Calculated properties

We ran r2SCAN on AgIr₂Y₃ [P4/mmm] and found that its absolute local spin moment on Ir including SOC is 0.25 μB. When Hf₄O [Cmce] is calculated with r2SCAN, the net magnetic moment μ is 0.00 Bohr magnetons per atom. We ran r2SCAN+rVV10 with HSE06 band edges on N on Se's site in MoSeS [P-6m2] (remark: further charges may be stable) and found that its N_unpaired (q = 0) is 1. When V₄Y₃GdO₁₆ [C222] (at 300 K) is calculated with r2SCAN, the grain-interior phonon thermal conductivity parallel to a at 100 nm grain size is 6.0 W/(m K), the phonon thermal conductivity in the b direction inside one 100 nm grain is 4.2 W/(m K) and the κL ∥ c (within one 100 nm grain) is 4.2 W/(m K). We ran r2SCAN on In₃Pt₂ScY₂ [Amm2] and found that its shear elastic modulus is 40.1 GPa, its elastic modulus (E) is 105 GPa, its negative ratio of transverse to axial strain is 0.31, its crystallographic density Dx is 8.91 g/cm^3, its bulk modulus of elasticity is 90.9 GPa and its universal anisotropy index A^U is 0.37. We ran r2SCAN on Cr₂C [P3̄m1] and found that its K0 is 147 GPa. When La2Ni5Cu5 [Pmmm] is calculated with r2SCAN, the interband contribution to ε2 at 0.5 eV is 38, the interband contribution to ε2 at 0.75 eV is 51, the interband contribution to ε2 at 1 eV is 43, the interband contribution to ε2 at 1.25 eV is 39, the interband contribution to ε2 at 1.5 eV is 33 and the interband contribution to ε2 at 2 eV is 20. When BaGeAs₂O₈ [C2/m] is calculated with r2SCAN, the avg. on-site spring constant k of Ba is 79 N/m, the avg. on-site spring constant k of Ge is 427 N/m, the avg. on-site spring constant k of As is 789 N/m and the avg. on-site spring constant k of O is 283 N/m. We ran PET-OMAD-S (machine-learned potential) on Pb₃SeTe₂ [P3̄m1] and found that its G_VRH is 20.14 GPa, its isotropic Young's modulus in the Voigt–Reuss–Hill (VRH) scheme is 52.22 GPa, its elastic stiffness c11 is 69.03 GPa, its elastic stiffness c12 is 21.87 GPa, its elastic stiffness c13 is 36.90 GPa and its elastic stiffness c33 is 54.93 GPa. We ran PBEsol on CaCoMnGe2 [I-4m2] (+1% biaxial strain in the (001) plane) and found that its lowest optical phonon frequency at Γ (imaginary shown as negative) is 115.5 cm^-1. We ran r2SCAN with spin–orbit coupling on conduction-band electrons in InF₃ [R3̄c] and found that its Seebeck coefficient at room temperature and a carrier concentration of 1e+18 cm⁻³ is -405 uV/K, its Seebeck coefficient at room temperature and a carrier concentration of 1e+19 cm⁻³ is -214 uV/K and its Seebeck coefficient at room temperature and a carrier concentration of 1e+20 cm⁻³ is -69 uV/K. We ran LDA on TiTa₃C₄ [Pm3̄m] (remark: doubtful: it includes the strain energy of another functional's geometry) and found that its formation energy is -0.78 eV/atom.